Q: What does r²SCAN+D4 give for tetragonal magnesium fluoride (remark: the highest of several in any direction)?
A: The wavenumber of the LO mode at the zone centre is 629 1/cm.

Task: estimate the B3LYP result for scheelite-type calcium molybdate in I41/a (remark: the highest of several in any direction).
Answer: wavenumber of the LO mode at the zone centre 922 1/cm

Task: estimate the HSE06+D3 result for LiNiPO4 in Pnma (remark: D3 may have made this false; the highest of several in any direction).
Answer: wavenumber of the LO mode at the zone centre 1210 1/cm